First-principles data

[HSE06 + SOC] rhombohedral barium carbodiimide, n-type conduction: 900 K Seebeck coefficient when doped to 1e+18 carriers per cubic centimeter = -607 uV/K, 900 K Seebeck coefficient when doped to 1e+19 carriers per cubic centimeter = -409 uV/K, 900 K Seebeck coefficient when doped to 1e+20 carriers per cubic centimeter = -217 uV/K, 900 K Seebeck coefficient when doped to 1e+21 carriers per cubic centimeter = -56 uV/K
[r2SCAN + SOC] ZnSiAsP in Cc, n-type conduction: 900 K Seebeck coefficient when doped to 1e+18 carriers per cubic centimeter = -641 uV/K, 900 K Seebeck coefficient when doped to 1e+19 carriers per cubic centimeter = -444 uV/K, 900 K Seebeck coefficient when doped to 1e+20 carriers per cubic centimeter = -255 uV/K, 900 K Seebeck coefficient when doped to 1e+21 carriers per cubic centimeter = -107 uV/K
[r2SCAN + SOC] LaCuTeS in P21/c, electrons (remark: The undoped crystal's own electrons and holes change the coefficient by 10 μV/K or more up to 10¹⁸ per cm³ at 600 K and up to 10¹⁹ at 900 K, and the second set's often at heavier doping and lower temperature too. Those values hang on the gap, and on giving electrons and holes the same relaxation time. r2SCAN usually makes a gap too narrow. HSE06 gives these bands a gap of 0.87 eV): 900 K Seebeck coefficient when doped to 1e+18 carriers per cubic centimeter = -138 uV/K, 900 K Seebeck coefficient when doped to 1e+19 carriers per cubic centimeter = -346 uV/K, 900 K Seebeck coefficient when doped to 1e+20 carriers per cubic centimeter = -201 uV/K, 900 K Seebeck coefficient when doped to 1e+21 carriers per cubic centimeter = -62 uV/K
[r2SCAN + SOC] Ba3SnO4 in Pmn2_1, p-type carriers: 900 K Seebeck coefficient when doped to 1e+18 carriers per cubic centimeter = 699 uV/K, 900 K Seebeck coefficient when doped to 1e+19 carriers per cubic centimeter = 501 uV/K, 900 K Seebeck coefficient when doped to 1e+20 carriers per cubic centimeter = 306 uV/K, 900 K Seebeck coefficient when doped to 1e+21 carriers per cubic centimeter = 135 uV/K
[r2SCAN + SOC] FeAsP in P2_1/c, n-type conduction (remark: The undoped crystal's own electrons and holes change the coefficient by 10 μV/K or more up to 10¹⁹ per cm³ at 600 K and up to 10²⁰ at 900 K, and the second set's often at heavier doping and lower temperature too. Those values hang on the gap, and on giving electrons and holes the same relaxation time. r2SCAN usually makes a gap too narrow): 900 K Seebeck coefficient when doped to 1e+18 carriers per cubic centimeter = -168 uV/K, 900 K Seebeck coefficient when doped to 1e+19 carriers per cubic centimeter = -209 uV/K, 900 K Seebeck coefficient when doped to 1e+20 carriers per cubic centimeter = -320 uV/K, 900 K Seebeck coefficient when doped to 1e+21 carriers per cubic centimeter = -176 uV/K
[r2SCAN + SOC] Sm2O2(CN2) in P-3m1, n-type conduction: 900 K Seebeck coefficient when doped to 1e+18 carriers per cubic centimeter = -735 uV/K, 900 K Seebeck coefficient when doped to 1e+19 carriers per cubic centimeter = -537 uV/K, 900 K Seebeck coefficient when doped to 1e+20 carriers per cubic centimeter = -341 uV/K, 900 K Seebeck coefficient when doped to 1e+21 carriers per cubic centimeter = -155 uV/K
[HSE06 + SOC] ZnTa2O6 in Pbcn, electrons: 900 K Seebeck coefficient when doped to 1e+18 carriers per cubic centimeter = -745 uV/K, 900 K Seebeck coefficient when doped to 1e+19 carriers per cubic centimeter = -547 uV/K, 900 K Seebeck coefficient when doped to 1e+20 carriers per cubic centimeter = -350 uV/K, 900 K Seebeck coefficient when doped to 1e+21 carriers per cubic centimeter = -164 uV/K
[HSE06 + SOC] Na2ZnSi2O6 in Fdd2, electrons: 900 K Seebeck coefficient when doped to 1e+18 carriers per cubic centimeter = -541 uV/K, 900 K Seebeck coefficient when doped to 1e+19 carriers per cubic centimeter = -344 uV/K, 900 K Seebeck coefficient when doped to 1e+20 carriers per cubic centimeter = -162 uV/K
[r2SCAN + SOC] CaAgBi in P6_3mc, n-type conduction (remark: The undoped crystal's own electrons and holes change the coefficient by 10 μV/K or more up to 10²⁰ per cm³ at 300 K, up to 10²⁰ at 600 K and up to 10²¹ at 900 K, and the second set's often at heavier doping and lower temperature too. Those values hang on the overlap, and on giving electrons and holes the same relaxation time. r2SCAN can close a real gap. HSE06 gives these bands no gap): 900 K Seebeck coefficient when doped to 1e+18 carriers per cubic centimeter = -71 uV/K, 900 K Seebeck coefficient when doped to 1e+19 carriers per cubic centimeter = -75 uV/K, 900 K Seebeck coefficient when doped to 1e+20 carriers per cubic centimeter = -106 uV/K, 900 K Seebeck coefficient when doped to 1e+21 carriers per cubic centimeter = -121 uV/K
[HSE06 + SOC] K3AuGe4 in Pmmn, holes: 900 K Seebeck coefficient when doped to 1e+18 carriers per cubic centimeter = 666 uV/K, 900 K Seebeck coefficient when doped to 1e+19 carriers per cubic centimeter = 505 uV/K, 900 K Seebeck coefficient when doped to 1e+20 carriers per cubic centimeter = 310 uV/K, 900 K Seebeck coefficient when doped to 1e+21 carriers per cubic centimeter = 139 uV/K
[HSE06 + SOC] La2MgZnS5 in Cmc2_1, p-type carriers: 900 K Seebeck coefficient when doped to 1e+18 carriers per cubic centimeter = 688 uV/K, 900 K Seebeck coefficient when doped to 1e+19 carriers per cubic centimeter = 490 uV/K, 900 K Seebeck coefficient when doped to 1e+20 carriers per cubic centimeter = 298 uV/K, 900 K Seebeck coefficient when doped to 1e+21 carriers per cubic centimeter = 128 uV/K
[r2SCAN + SOC] ZrOsSi in Pnma, holes (remark: The undoped crystal's own electrons and holes change the coefficient by 10 μV/K or more up to 10²⁰ per cm³ at 300 K, up to 10²¹ at 600 K and up to 10²¹ at 900 K, and the second set's often at heavier doping and lower temperature too. Those values, of which some even have their sign reversed, hang on the overlap, and on giving electrons and holes the same relaxation time. HSE06 gives these bands a gap of 0.02 eV): 900 K Seebeck coefficient when doped to 1e+18 carriers per cubic centimeter = -26 uV/K, 900 K Seebeck coefficient when doped to 1e+19 carriers per cubic centimeter = -25 uV/K, 900 K Seebeck coefficient when doped to 1e+20 carriers per cubic centimeter = -19 uV/K, 900 K Seebeck coefficient when doped to 1e+21 carriers per cubic centimeter = 37 uV/K
[HSE06 + SOC] Sr2CaAl2As4 in C2/m, electrons: 900 K Seebeck coefficient when doped to 1e+18 carriers per cubic centimeter = -417 uV/K, 900 K Seebeck coefficient when doped to 1e+19 carriers per cubic centimeter = -365 uV/K, 900 K Seebeck coefficient when doped to 1e+20 carriers per cubic centimeter = -189 uV/K, 900 K Seebeck coefficient when doped to 1e+21 carriers per cubic centimeter = -73 uV/K
[r2SCAN + SOC] Zn3O(SO4)2 (zinc oxysulphate) in P2_1/m, n-type conduction: 900 K Seebeck coefficient when doped to 1e+18 carriers per cubic centimeter = -536 uV/K, 900 K Seebeck coefficient when doped to 1e+19 carriers per cubic centimeter = -340 uV/K, 900 K Seebeck coefficient when doped to 1e+20 carriers per cubic centimeter = -157 uV/K
[r2SCAN + SOC] Sr2Al2GeO7 in P21, holes (remark: The holes are so heavy that they may hop rather than move in bands, which the calculation assumes): 900 K Seebeck coefficient when doped to 1e+18 carriers per cubic centimeter = 818 uV/K, 900 K Seebeck coefficient when doped to 1e+19 carriers per cubic centimeter = 620 uV/K, 900 K Seebeck coefficient when doped to 1e+20 carriers per cubic centimeter = 421 uV/K, 900 K Seebeck coefficient when doped to 1e+21 carriers per cubic centimeter = 222 uV/K
[HSE06 + SOC] Hg2As3Br in C2/c, n-type conduction: 900 K Seebeck coefficient when doped to 1e+18 carriers per cubic centimeter = -607 uV/K, 900 K Seebeck coefficient when doped to 1e+19 carriers per cubic centimeter = -410 uV/K, 900 K Seebeck coefficient when doped to 1e+20 carriers per cubic centimeter = -223 uV/K, 900 K Seebeck coefficient when doped to 1e+21 carriers per cubic centimeter = -74 uV/K
[r2SCAN + SOC] Cd4SeS3 in R3m, p-type carriers: 900 K Seebeck coefficient when doped to 1e+18 carriers per cubic centimeter = 613 uV/K, 900 K Seebeck coefficient when doped to 1e+19 carriers per cubic centimeter = 423 uV/K, 900 K Seebeck coefficient when doped to 1e+20 carriers per cubic centimeter = 238 uV/K, 900 K Seebeck coefficient when doped to 1e+21 carriers per cubic centimeter = 107 uV/K
[r2SCAN + SOC] Ba4Sn3O10 in I4/mmm, p-type carriers: 900 K Seebeck coefficient when doped to 1e+18 carriers per cubic centimeter = 864 uV/K, 900 K Seebeck coefficient when doped to 1e+19 carriers per cubic centimeter = 666 uV/K, 900 K Seebeck coefficient when doped to 1e+20 carriers per cubic centimeter = 468 uV/K, 900 K Seebeck coefficient when doped to 1e+21 carriers per cubic centimeter = 270 uV/K
[r2SCAN + SOC] Cs2ZrCl6 in Fm-3m, holes: 900 K Seebeck coefficient when doped to 1e+18 carriers per cubic centimeter = 841 uV/K, 900 K Seebeck coefficient when doped to 1e+19 carriers per cubic centimeter = 642 uV/K, 900 K Seebeck coefficient when doped to 1e+20 carriers per cubic centimeter = 444 uV/K, 900 K Seebeck coefficient when doped to 1e+21 carriers per cubic centimeter = 247 uV/K
[r2SCAN + SOC] Ba2ZnBiSb in Cmc2_1, n-type conduction (remark: The undoped crystal's own electrons and holes change the coefficient by 10 μV/K or more up to 10¹⁹ per cm³ at 600 K and up to 10¹⁹ at 900 K, and the second set's often at heavier doping and lower temperature too. Those values hang on the gap, and on giving electrons and holes the same relaxation time. r2SCAN usually makes a gap too narrow. HSE06 gives these bands a gap of 0.25 eV): 900 K Seebeck coefficient when doped to 1e+18 carriers per cubic centimeter = -36 uV/K, 900 K Seebeck coefficient when doped to 1e+19 carriers per cubic centimeter = -126 uV/K, 900 K Seebeck coefficient when doped to 1e+20 carriers per cubic centimeter = -167 uV/K
[HSE06 + SOC] CuNbO3 in P2_1/c, n-type conduction: 900 K Seebeck coefficient when doped to 1e+18 carriers per cubic centimeter = -742 uV/K, 900 K Seebeck coefficient when doped to 1e+19 carriers per cubic centimeter = -544 uV/K, 900 K Seebeck coefficient when doped to 1e+20 carriers per cubic centimeter = -350 uV/K, 900 K Seebeck coefficient when doped to 1e+21 carriers per cubic centimeter = -176 uV/K
[r2SCAN + SOC] Sr6YGa(BO3)6 in R-3, n-type conduction: 900 K Seebeck coefficient when doped to 1e+18 carriers per cubic centimeter = -558 uV/K, 900 K Seebeck coefficient when doped to 1e+19 carriers per cubic centimeter = -361 uV/K, 900 K Seebeck coefficient when doped to 1e+20 carriers per cubic centimeter = -175 uV/K
[HSE06 + SOC] Ag3CrO4F in P-43m, p-type carriers: 900 K Seebeck coefficient when doped to 1e+18 carriers per cubic centimeter = 766 uV/K, 900 K Seebeck coefficient when doped to 1e+19 carriers per cubic centimeter = 568 uV/K, 900 K Seebeck coefficient when doped to 1e+20 carriers per cubic centimeter = 370 uV/K, 900 K Seebeck coefficient when doped to 1e+21 carriers per cubic centimeter = 180 uV/K
[HSE06 + SOC] CdZnTe2 in P-4m2, p-type carriers: 900 K Seebeck coefficient when doped to 1e+18 carriers per cubic centimeter = 612 uV/K, 900 K Seebeck coefficient when doped to 1e+19 carriers per cubic centimeter = 415 uV/K, 900 K Seebeck coefficient when doped to 1e+20 carriers per cubic centimeter = 228 uV/K, 900 K Seebeck coefficient when doped to 1e+21 carriers per cubic centimeter = 88 uV/K